Computed values

CeS12Tl4U3 (Im-3m, #229); r²SCAN+rVV10; largest spin magnetic moment in an atom-centered sphere 1.15 Bohr magnetons; total energy of the lowest non-AM ordering minus that of the lowest AM ordering -1.4 meV per magnetic atom
B2CoMnO5 (P-1, #2); r²SCAN+U; largest spin magnetic moment in an atom-centered sphere 4.15 Bohr magnetons
Cr2NRh (P-6m2, #187); DFT-r2SCAN; largest spin magnetic moment in an atom-centered sphere 2.12 Bohr magnetons; total energy of the lowest non-AM ordering minus that of the lowest AM ordering -264 meV per magnetic atom
AgVS2 (P-6m2); DFT-r2SCAN; largest spin magnetic moment in an atom-centered sphere 0.85 Bohr magnetons
MoNbSe4 (P-6m2, #187); r²SCAN+rVV10; largest spin magnetic moment in an atom-centered sphere 0.48 Bohr magnetons
MnSbZn (P21/m, #11); DFT-r2SCAN; largest spin magnetic moment in an atom-centered sphere 3.66 Bohr magnetons
CoK2O4Rb (I-42m, #121); r²SCAN+U; largest spin magnetic moment in an atom-centered sphere 2.37 Bohr magnetons
Br6MnRb4 (R-3c, #167); r²SCAN+U+rVV10; largest spin magnetic moment in an atom-centered sphere 4.59 Bohr magnetons; splitting between spin-up and spin-down bands averaged over the top 1 eV of filled states 0.003 eV; splitting between spin-up and spin-down bands averaged over the bottom 1 eV of empty states 0.004 eV; total energy of the lowest non-AM ordering minus that of the lowest AM ordering 0.0 meV per magnetic atom
PdV4S8 (P63/mmc); DFT-r2SCAN; largest spin magnetic moment in an atom-centered sphere 0.73 Bohr magnetons
CsLiPuSe3 (Cmcm, #63); r²SCAN+rVV10; largest spin magnetic moment in an atom-centered sphere 4.19 Bohr magnetons; total energy of the lowest non-AM ordering minus that of the lowest AM ordering -12 meV per magnetic atom
F11LaMo2 (Ibam, #72); r²SCAN+U; largest spin magnetic moment in an atom-centered sphere 1.14 Bohr magnetons; total energy of the lowest non-AM ordering minus that of the lowest AM ordering -6.8 meV per magnetic atom
Fe3Ir (Pmmn, #59); DFT-r2SCAN; largest spin magnetic moment in an atom-centered sphere 2.88 Bohr magnetons